compound & space group & method & result \\
\hline
monoclinic GaAlO$_3$ & C2/m, no. 12 & MACE-MPA-0+D3(BJ) (machine-learned potential) & unit cell volume 204.1 Å³; number of atoms in the cell 20 \\
Ga$_4$AlAs$_5$ & R3m, no. 160 & PET-OMAD-S (machine-learned potential) & volume of the conventional unit cell (hexagonal axes) 682.8 Å³; number of formula units Z 3 \\
TlTi$_2$Te$_4$ & C2/m, no. 12 & r²SCAN+rVV10 & volume of the conventional unit cell 436.0 Å³; number of formula units Z 2 \\
TaO$_2$Cl$_2$ & Cccm, no. 66 & r²SCAN+rVV10 & unit-cell volume 745.2 Å³; number of formula units Z 8 \\
NaSr2Si2PN6 & P21/c & DFT (PBEsol) & conventional cell volume 631.7 Å³; number of atoms in the cell 48; volume per atom 13.16 Å³ \\
SnSbSe$_3$ & R3m, no. 160 & r²SCAN+rVV10 & unit cell volume (hexagonal axes, Z = 3) 395.7 Å³ \\
Sc$_4$BN$_5$ & Cc, no. 9 & DFT (r2SCAN) & unit cell volume 1730 Å³; number of formula units Z 16 \\
Sb$_2$SiSe$_5$ & P2$_1$/m, no. 11 & r²SCAN+rVV10 & unit cell volume 446.4 Å³; number of formula units Z 2; volume per atom 27.90 Å³ \\
SnSi7 & Amm2 & DFT (r2SCAN) & unit cell volume 347.8 Å³; number of atoms in the cell 16 \\
TlSbSi$_2$Se$_6$ & C2/c, no. 15 & r²SCAN+rVV10 & unit cell volume 1235 Å³; number of atoms in the cell 40 \\
TaNi$_3$ & Pm$\bar{3}$m, no. 221 & SevenNet-l3i5 (machine-learned potential) & conventional cell volume (4 atoms) 49.62 Å³; volume per atom 12.41 Å³ \\
CaZnGa$_2$ & R$\bar{3}$m, no. 166 & hybrid DFT (HSE06) & cell volume V (hexagonal axes) 259.1 Å³; number of formula units Z 3 \\
CuScO$_3$ & R$\bar{3}$, no. 148 & DFT (r2SCAN) & unit cell volume (hexagonal axes) 317.4 Å³; number of atoms in the cell 30 \\
Cs2PtI6 & Fm-3m & SevenNet-0 (machine-learned potential) & volume of the unit cell 1612 Å³; number of formula units Z 4 \\
Ta2Ag & I4/mcm & PET-OMat-S (machine-learned potential) & unit cell volume (Z = 4) 218.4 Å³ \\
La3Ru4Fe4B6 & Fmm2 & PET-OMat-S (machine-learned potential) & conventional cell volume (68 atoms) 897.5 Å³ \\